Within r²SCAN, FeCl₃ (No. 12) is found to have a unit cell volume of 404.6 Å³ and a number of atoms in the cell of 16.
Within vdW-DF-cx, RuIn2 (P4/mmm) is found to have a volume of the conventional unit cell of 62.55 Å³ and a number of formula units Z of 1.
Fe₆GaGe (No. 225) was studied in r²SCAN, where its volume of the unit cell equals 388.5 Å³ and its number of atoms in the cell equals 32.
Ga₂Al₃PAs₄ (No. 44) was studied in WC, where its volume of the conventional unit cell (20 atoms) equals 455.1 Å³.
Mn₂Fe₂PdPt (No. 10) was studied in r²SCAN (remark: not the ground state), where its volume of the conventional unit cell equals 84.82 Å³ and its number of atoms in the cell equals 6.
Within r2SCAN+U, KGe₂V₃O₉ (No. 194) is found to have a cell volume of 409.5 Å³ and a number of atoms in the cell of 30.
Within r2SCAN+rVV10, Sr6Ca2YO9 (P-3m1) is found to have a cell volume (18 atoms) of 283.5 Å³ and a volume per atom of 15.75 Å³.
Within r²SCAN, MgCd₅Y₃Ag₃ (No. 44) is found to have a unit cell volume (24 atoms) of 519.5 Å³.
W₁₄Os₃Ir₁₅ (No. 6) was studied in r²SCAN, where its unit-cell volume equals 472.6 Å³ and its number of formula units Z equals 1.
Nb (No. 229) was studied in r²SCAN, where its unit-cell volume (2 atoms) equals 36.02 Å³.
BaSe2 (I4/mmm) was studied in PBE, where its cell volume (Z = 2) equals 220.0 Å³.
Within optB88-vdW, SnGe3Se4 (Pm-3m) is found to have a volume of the unit cell of 201.1 Å³ and a number of formula units Z of 1.
TiV₂SiC₄ (No. 156) was studied in PBEsol, where its unit cell volume (8 atoms) equals 90.83 Å³.
Cs18CrAs14O4I10 (P1) was studied in r2SCAN+rVV10, where its unit cell volume equals 1882 Å³ and its number of atoms in the cell equals 47.
Ca2ZnAsSb (Cmc21) was studied in LDA, where its cell volume (Z = 4) equals 488.7 Å³.
Within PBEsol, L12 TiPd₃ (No. 221) is found to have a cell volume of 57.84 Å³ and a number of formula units Z of 1.
Within revPBE, Pb3Zr2O7 (I4/mmm) is found to have a unit-cell volume (24 atoms) of 378.1 Å³ and a volume per atom of 15.75 Å³.
ZrCu2Be3 (R3m) was studied in r²SCAN, where its volume of the unit cell (hexagonal axes, Z = 3) equals 211.1 Å³.
Within r²SCAN, PdTa₄S₈ (No. 194) is found to have a cell volume V (26 atoms) of 481.5 Å³ and a volume per atom of 18.52 Å³.
In₂Te₃ (No. 164) was studied in optB86b-vdW, where its conventional cell volume (Z = 2) equals 344.4 Å³ and its volume per atom equals 34.44 Å³.
NbWSSe3 (P3m1) was studied in PBE+D3(BJ), where its unit-cell volume equals 118.9 Å³, its number of formula units Z equals 1 and its volume per atom equals 19.82 Å³.
BaLaBiZrO₆ (No. 146) was studied in r²SCAN, where its unit cell volume (hexagonal axes) equals 500.9 Å³ and its number of atoms in the cell equals 30.
Within PBEsol, Ni₂AuIn₄ (No. 166) is found to have a volume of the conventional unit cell (hexagonal axes) of 406.0 Å³ and a number of atoms in the cell of 21.
BaIrSiP₃ (No. 63) was studied in r²SCAN, where its conventional cell volume equals 500.6 Å³ and its number of atoms in the cell equals 24.